1. MnFeCo$_{3}$ (space group R3m): r²SCAN net magnetic moment 11.79 μB per formula unit
2. cadmium ferrite (CdFe$_{2}$O$_{4}$): revPBE (remark: in its own antiferromagnetic order) net moment per formula unit 0.00 μB
3. La3Ru2Ga2 (space group P21/m): r²SCAN total spin moment 0.00 μB per formula unit
4. FeRhIr4 (space group P4/mmm): r²SCAN net magnetic moment per formula unit 0.00 μB
5. C$_{10}$H$_{12}$Br$_{2}$CuN$_{4}$O$_{2}$ (space group P-1): optB86b-vdW (remark: other calculations of this phase find no net moment) net moment per formula unit 1.00 μB
6. TbZnGe (space group P63/mmc): r2SCAN+rVV10 (remark: 4f moments left out) total magnetic moment per formula unit 0.00 μB
7. vanadium(II) phosphate (space group Cmc2$_{1}$): r2SCAN+U net magnetic moment 0.00 μB per formula unit
8. Ta4Ag7Al29 (space group P4/mmm): r²SCAN total spin moment per formula unit 0.00 μB
9. K$_{2}$InNpBr$_{8}$ (space group P2/m): r2SCAN+rVV10 magnetic moment per formula unit 4.00 μB
10. Ni$_{8}$GeSi$_{7}$ (space group P-1): r²SCAN magnetic moment per formula unit 0.00 μB
11. FeNiCl$_{4}$ (space group C2/m): rev-vdW-DF2 (remark: another spin order may be lower) total spin moment 6.0 μB per formula unit
12. BaReAsO$_{7}$ (space group P2$_{1}$): r²SCAN total magnetic moment per formula unit 0.00 μB